Calculated properties

BeZnSeTe (Pmm2) / rMS-RPBEl / theoretical smallest direct gap: 1.725 eV
Sr<sub>2</sub>SH<sub>2</sub> (P-3m1), +4.5% shear deformation between [1-100] and [0001] / hybrid DFT (HSE06) / theoretical band gap: 2.8 eV
KCo2S2 (I4/mmm) / DFT (r2SCAN) / states at the Fermi level per eV per atom of its element (Co 3d): 0.86 / states at the Fermi level per eV per atom of its element (S 3p): 0.035
Cs<sub>3</sub>AuPb<sub>4</sub> (Pmmn) / DFT (r2SCAN) / nearest neighbours (Au–Pb): 2.92 Å / nearest neighbours (Cs–Au): 3.69 Å
Sc<sub>2</sub>PBi (P6<sub>3</sub>/mmc), under biaxial strain of +1% in the (11-20) plane / DFT (r2SCAN) / lowest optical phonon at the zone centre (negative if imaginary): 56.47 cm⁻¹
C<sub>2</sub>N<sub>4</sub>O<sub>4</sub>S<sub>3</sub> (C2/c), 3 GPa / HSE06+D3(BJ) / lowest optical phonon at the zone centre (negative if imaginary): 53.33 cm⁻¹
kesterite copper zinc silicon sulfide, (102) surface / DFT (r2SCAN) (remark: may be polar) / surface energy: 0.7 J/m²
C10H8Cl2N2OPb (C2) / r2SCAN+rVV10 shifted to the HSE06 gap / refractive index at 589 nm (along b): 1.87 / refractive index at 589 nm (at 30° from a): 1.94 / refractive index at 589 nm (at 25° from c): 2.38
CuHgInTe<sub>3</sub> (C222<sub>1</sub>) / r2SCAN+rVV10 / energy of formation: -0.3 eV per atom
BaRhIn<sub>3</sub> (Cmmm), (010) surface, outermost layer Ba, subsurface 2 In / DFT (r2SCAN) / surface energy: 0.6 J/m²
Ba2GdCl7 (P21/c) / r2SCAN+rVV10 / highest phonon frequency: 263 cm-1 / highest longitudinal phonon frequency at gamma: 263 cm-1 / mean phonon frequency: 138 cm-1 / Debye temperature of the mean phonon frequency: 266 K / widest phonon gap: 0 cm-1 / zero point energy: 25.7 meV/atom
non-crystalline Si<sub>0.1</sub>Te<sub>0.9</sub> / r2SCAN+rVV10 (remark: a learned potential made the glass; its conductivities tend to be high) / Cahill-Pohl minimum thermal conductivity at 300 K: 0.22 W/(m K) / Cahill-Pohl minimum thermal conductivity at high temperature: 0.22 W/(m K) / longitudinal speed of sound: 2.11 km/s / transverse speed of sound: 1.14 km/s